| Crystal | Symmetry | System | Theory | Remark | Result |
|---|---|---|---|---|---|
| cobalt monosilicide/indium phosphide (110) contact | - | - | r²SCAN | - | γ_int 1.61 J/m^2 |
| CaPdAl₃ | Pnma | - | r²SCAN | - | electric field gradient V_zz at Ca 2.11 ×10²¹ V/m²; η_Q(Ca) 0.42; modulus of the calcium nuclear quadrupole coupling e²Qq/h 2.08 MHz; maximum calcium nuclear quadrupole resonance (NQR) frequency 0.439 MHz; electric field gradient V_zz at Pd -2.34 ×10²¹ V/m²; η_Q(Pd) 0.64 |
| BeCdGe₂P₄ | I-4 | holes | r²SCAN with spin–orbit coupling | - | S at carrier concentration 1e+18 cm⁻³ and T = 600 K 596 uV/K; S at carrier concentration 1e+19 cm⁻³ and T = 600 K 400 uV/K; S at carrier concentration 1e+20 cm⁻³ and T = 600 K 220 uV/K; S at carrier concentration 1e+21 cm⁻³ and T = 600 K 97 uV/K |
| LiScCr₂O₈ | I-4m2 | - | HSE06 | - | theoretical lowest direct bandgap 3.13 eV; theoretical electronic band gap E_g with SOC included 3.13 eV |
| ordered Sc₀.₇₅Al₀.₂₅N | Pm-3m | +3% biaxial strain in the (001) plane | HSE12s | - | theoretical smallest direct gap 1.588 eV |
| Ba₂Sc₂O₅ | Pbam | - | r²SCAN | - | electron effective mass m_n* (density of states) 1.1 m₀; conduction-band effective DOS at room temperature 3e+19 cm^-3; energy separation to the next conduction band 0.04 eV; hole effective mass 5.2 m₀; density of states effective mass of holes 7.9 m₀; 300 K effective density of valence-band states N_V 5.5e+20 cm^-3 |
| Rh₂SiBi | Pmc2₁ | - | r²SCAN | - | bulk modulus K 142 GPa |
| Zn₂(BO₃)(OH) | P2₁ | - | r²SCAN | signs depend on the cell's orientation | r41 Pockels coefficient -0.44 pm/V; r61 Pockels coefficient -0.13 pm/V |
| Fe₆AlSi₅ | Immm | - | r²SCAN | - | ε_2 at 0.5 eV excluding the intraband (Drude) term 3.3; ε_2 at 0.75 eV excluding the intraband (Drude) term 2.1; ε_2 at 1 eV excluding the intraband (Drude) term 3.6; ε_2 at 1.25 eV excluding the intraband (Drude) term 7.8; ε_2 at 1.5 eV excluding the intraband (Drude) term 13; ε_2 at 2 eV excluding the intraband (Drude) term 15 |
| K₂GaAlS₄ | I-4 | - | HSE06 | - | theoretical lowest direct bandgap 4.28 eV |
| ZrTiSi | I4/mmm | - | PBEsol | - | lowest zone-center optical phonon frequency (negative if imaginary) 139.8 cm-1 |
| Ba2SnOF6 | Cc | - | r²SCAN | - | elastic stiffness constant C44 30.7 GPa; elastic stiffness constant C55 31.6 GPa; elastic stiffness constant C66 30.1 GPa; elastic stiffness constant C15 -16.0 GPa; elastic stiffness constant C25 6.4 GPa; elastic stiffness constant C35 -17.1 GPa |